{"formula": "monoclinic RbH2PO4", "sg": "P21/m", "xc": "DFT-r2SCAN", "energy separation between the two highest valence bands [eV]": 0.19}
{"formula": "K2LaCl5", "sg": "Pnma", "xc": "r2SCAN+rVV10", "energy separation between the two highest valence bands [eV]": 0.00}
{"formula": "monoclinic cesium lithium protactinium selenide (Cs2LiPaSe4)", "sg": "P2/m", "xc": "r2SCAN+rVV10", "energy separation between the two highest valence bands [eV]": 0.21}
{"formula": "monoclinic Rb6IBr5", "sg": "C2/m", "xc": "r2SCAN+rVV10", "energy separation between the two highest valence bands [eV]": 0.00}
{"formula": "tetragonal SrSeO4", "sg": "I41/a", "xc": "DFT-r2SCAN", "energy separation between the two highest valence bands [eV]": 0.00}
{"formula": "tetragonal strontium bismuth oxide (Sr5Bi2O2)", "sg": "P4/mmm", "xc": "r2SCAN+rVV10", "energy separation between the two highest valence bands [eV]": 0.00}
{"formula": "LiPbGaF6", "sg": "P312", "xc": "DFT-r2SCAN", "energy separation between the two highest valence bands [eV]": 1.65}
{"formula": "orthorhombic PbCuScSeS2", "sg": "Cmcm", "xc": "DFT-r2SCAN", "energy separation between the two highest valence bands [eV]": 0.10}